Simulation summary

## I-42d ZnGeAs2(100) on P-4m2 AlInAs2(001) [zincblende (100)], fit 3
r²SCAN+rVV10 results
smallest atom-to-atom distance between the two slabs: 2.43 angstrom

## P-1 HfZrO4(101) [baddeleyite (-101)] covered by Fm-3m Ag(110)
r²SCAN+rVV10 results
shortest nearest-neighbour distance across the interface: 2.27 angstrom
interfacial dipole: 0.40 eV

## R-3m PtCoO2(0001) on I41/amd BaCu2O2(100)
r²SCAN+rVV10 results
shortest nearest-neighbour distance across the interface: 2.05 angstrom
interfacial dipole: 2.13 eV

## C2/m TaAs2(10-1) on Pnma SrCaSn(001)
r²SCAN+rVV10 results
shortest nearest-neighbour distance across the interface: 2.69 angstrom
interfacial dipole: 2.41 eV

## Cmc21 Si2N2O(110) covered by P6/mmm NbB2(11-20)
r²SCAN+rVV10 results
shortest nearest-neighbour distance across the interface: 1.58 angstrom
interfacial dipole: 0.13 eV

## P63/mcm Y5Ge3(0001) on P63/mmc WSe2(0001)
r²SCAN+rVV10 results
shortest nearest-neighbour distance across the interface: 2.91 angstrom
interfacial dipole: -1.73 eV

## Pm-3m PbTiO3(110) covered by Pm-3n W(110)
r²SCAN+rVV10 results
shortest nearest-neighbour distance across the interface: 1.90 angstrom
interfacial dipole: 1.40 eV

## I41/a BaAu2O4(110) covered by I41/amd YSi2(001)
r²SCAN+rVV10 results
shortest nearest-neighbour distance across the interface: 1.59 angstrom
interfacial dipole: -0.108 eV